{"compound": "Mg2TaN2", "space_group": "P-3m1", "method": "vdW-DF-cx", "net magnetic moment [μB per formula unit]": 0.00}
{"compound": "Rb2Li2US4", "space_group": "C2/m", "method": "r²SCAN+rVV10", "net magnetic moment [μB per formula unit]": 0.00}
{"compound": "TmHg", "space_group": "Pm-3m", "method": "DFT (PBE)", "remark": "other calculations of this phase find no net moment", "net magnetic moment [μB per formula unit]": 1.30}
{"compound": "PdCrS2", "space_group": "P63/mmc", "method": "r2SCAN meta-GGA", "net magnetic moment [μB per formula unit]": 0.00}
{"compound": "SrZrSe3", "space_group": "Pnma", "method": "HSE06 hybrid DFT", "net magnetic moment [μB per formula unit]": 0.00}
{"compound": "La2BeB7", "space_group": "Pmc21", "method": "r2SCAN meta-GGA", "net magnetic moment [μB per formula unit]": 0.00}
{"compound": "rock salt uranium monoarsenide", "method": "r²SCAN-L", "remark": "another spin order may be lower", "net magnetic moment [μB per formula unit]": 2.75}
{"compound": "Ca2Ir6Pt3B6", "space_group": "P6/mmm", "method": "r2SCAN meta-GGA", "net magnetic moment [μB per formula unit]": 0.00}
{"compound": "Tl2Ag2USe4", "space_group": "C2/m", "method": "r²SCAN+rVV10", "net magnetic moment [μB per formula unit]": 0.00}
{"compound": "TaNbO4Cl2", "space_group": "P21/m", "method": "r²SCAN+rVV10", "net magnetic moment [μB per formula unit]": 0.00}
{"compound": "Tb3AlC", "space_group": "Pm-3m", "method": "r²SCAN+rVV10", "remark": "4f moments left out", "net magnetic moment [μB per formula unit]": 0.00}
{"compound": "PbHfO3", "space_group": "Pnma", "method": "DFT (PBE)", "net magnetic moment [μB per formula unit]": 0.00}
{"compound": "Li8Te2O9", "space_group": "P-1", "method": "r2SCAN meta-GGA", "net magnetic moment [μB per formula unit]": 0.00}
{"compound": "Zr2Be2I", "space_group": "P63/mmc", "method": "r2SCAN meta-GGA", "net magnetic moment [μB per formula unit]": 0.00}
{"compound": "La3Sc2Ga3O12 garnet", "method": "r2SCAN meta-GGA", "net magnetic moment [μB per formula unit]": 0.00}
{"compound": "Na2AgP", "space_group": "Cmcm", "method": "HSEsol", "net magnetic moment [μB per formula unit]": 0.00}